formula, symmetry, case, theory, remark, result
Rh₄GdB₄(103) surface, P4₂/nmc, -, DFT-r2SCAN, -, vacuum work function 4.40 eV
Ga₁₂AgY₃, P4/mmm, -, DFT-r2SCAN, -, "ħω_p 5.17 eV; root-mean-square Fermi velocity 7.82 ×10⁵ m/s; λ × ρ0 15.4 ×10⁻¹⁶ Ω m²; ωp,min 3.80 eV; highest plasma frequency ωp in any direction 5.73 eV; product of bulk resistivity and mean free path (ρ0λ) along the optimal axis 12.9 ×10⁻¹⁶ Ω m²"
C₆₁Si₃₃H₆ glass (2.788 g/cm3), -, -, r2SCAN+rVV10, a learned potential made the glass; this method failed its lab check; its conductivities tend to be low, diffuson thermal conductivity (Allen-Feldman) at room temperature 1.29 W/m-K; α(300 K) 0.610 mm²/s
PdIrBaGe₂, I-4m2, -, DFT-r2SCAN, -, "ħω_p 3.58 eV; root-mean-square Fermi velocity 4.69 ×10⁵ m/s; λ × ρ0 18.9 ×10⁻¹⁶ Ω m²; ωp,min 2.48 eV; highest plasma frequency ωp in any direction 4.02 eV; product of bulk resistivity and mean free path (ρ0λ) along the optimal axis 15.4 ×10⁻¹⁶ Ω m²"
ScAgRbBr₅, C2/c, -, r2SCAN+rVV10, -, mean atomic volume 31.9 Å^3/atom
ordered PbZr₀.₅Ti₀.₅O₃, R3m, "vacancy on the zirconium sublattice, at the allowed chemical potentials that minimize its formation energy", r2SCAN with HSE06 band edges, -, midgap formation energy -0.49 eV
Bi₂ZnBa₂, Ibam, substitutional aluminum on the zinc site, r2SCAN+rVV10 with HSE06 band edges, -, ε(+/0) − Ev 0.53 eV; Ec − ε(+/0) 0.02 eV
VK₃O₃S, P2₁/m, vacancy on the vanadium sublattice, r2SCAN with HSE06 band edges, further charges may be stable, number of unpaired electrons (q = +1) 0.00; number of unpaired electrons (q = 0) 1
rhombohedral Bi₂Te₃, R-3m, positive charge carriers (holes), HSE06+SOC, -, S at carrier concentration 1e+19 cm⁻³ and T = 900 K 33 uV/K; S at carrier concentration 1e+20 cm⁻³ and T = 900 K 166 uV/K; S at carrier concentration 1e+21 cm⁻³ and T = 900 K 117 uV/K
Al₂Fe₂YC, P4/mmm, -, DFT-r2SCAN, -, log-log slope of magnetic moment versus volume 1.68; bulk modulus 124 GPa
KCdPdCl6, C2, -, DFT-HSE06, -, magnitude of the largest Pd magnetic moment within atomic spheres 0.56 μB; magnitude of the largest Cl magnetic moment within atomic spheres 0.14 μB
Al₂Ni₄Y₃, C2/m, -, DFT-r2SCAN, -, 44 component of the elastic stiffness tensor in Voigt notation 60.2 GPa; 55 component of the elastic stiffness tensor in Voigt notation 34.7 GPa; 66 component of the elastic stiffness tensor in Voigt notation 29.8 GPa; 15 component of the elastic stiffness tensor in Voigt notation -4.8 GPa; 25 component of the elastic stiffness tensor in Voigt notation -1.6 GPa; 35 component of the elastic stiffness tensor in Voigt notation 12.0 GPa
TlBS₂, R-3m, at a temperature of 600 K, DFT-r2SCAN, -, ω at 50% κph accumulation 113 1/cm; ω at 90% κph accumulation 325 1/cm
UMnBaO₆, P312, -, r2SCAN+U, -, mean combined spin moment of each Mn atom and the polarization it induces 3 μB
Sm₂PdGeRu₂O₁₂, P312, -, r2SCAN+rVV10, -, modulus of rigidity (G) 66 GPa; Young's modulus 175 GPa
C₁₈H₁₈OSi, P2₁, -, r2SCAN+rVV10, -, electric field gradient Vzz at Si -1.19 ×10²¹ V/m²; silicon electric field gradient (EFG) asymmetry parameter 0.54; electric field gradient Vzz at O 17.1 ×10²¹ V/m²; oxygen electric field gradient (EFG) asymmetry parameter 0.70; magnitude of the O quadrupole coupling constant 10.6 MHz; highest NQR transition frequency for O 2.95 MHz